Computed values

CoGe₇ (space group P1̄, no. 2) by r²SCAN => unit-cell volume 1304 Å³, number of atoms in the cell 64
Ga₃Al₃As₅Sb (space group P3m1, no. 156) by PET-OMat-S (machine-learned potential) => unit-cell volume (Z = 1) 296.9 Å³
ErCoGa₅ (space group P4/mmm, no. 123) by MACE-MPA-0 (machine-learned potential) => unit-cell volume 120.7 Å³, number of atoms in the cell 7, volume per atom 17.24 Å³
LaAg2In (space group Fm-3m) by r²SCAN => unit-cell volume 373.4 Å³, number of atoms in the cell 16, volume per atom 23.34 Å³